DFT results

## KAgSeF6 (P312)
DFT (r2SCAN) results
energy above hull (E_hull): 101 meV per atom
cohesive energy (E_coh): 3.18 eV atom⁻¹
density: 3.53 g/cm3

## cadmium sulfide (CdS) (P63mc)
r2SCAN+rVV10 results
energy above hull (E_hull): 0.0 meV per atom
cohesive energy (E_coh): 2.99 eV atom⁻¹
density: 4.79 g/cm3
measured: CdS (greenockite, P63mc): density 4.819 g/cm³; CdS (phase not stated): cohesive energy 132 kcal/mol (four-coordinate structure)

## SrHfVO5 (C2/c)
r2SCAN+U results
energy above hull (E_hull): 66 meV per atom
density: 5.82 g/cm3
formation energy per atom including spin-orbit coupling: -3.249 eV atom⁻¹

## Ni2NbBO6 (Pnma)
r2SCAN+U results
energy above hull (E_hull): 0.0 meV per atom
density: 5.38 g/cm3

## Ra2ZnPuO6 (Immm)
r2SCAN+U results
energy above hull (E_hull): 0.0 meV per atom
density: 9.31 g/cm3

## BaBr2·2H2O (C2/c)
DFT (r2SCAN) results
energy above hull (E_hull): 0.0 meV per atom
cohesive energy (E_coh): 3.76 eV atom⁻¹
density: 3.83 g/cm3
measured: density 3.7 g/cm³ (298 K)

## Na3Nd2DyTe6 (C2/m)
r2SCAN+rVV10 results
remark: 4f levels left out
energy above hull (E_hull): 2 meV per atom
density: 5.53 g/cm3
formation energy per atom including spin-orbit coupling: -1.560 eV atom⁻¹

## Tl4Dy3TmS8 (R-3m)
r2SCAN+rVV10 results
remark: 4f levels left out
energy above hull (E_hull): 1 meV per atom
density: 7.06 g/cm3
formation energy per atom including spin-orbit coupling: -1.703 eV atom⁻¹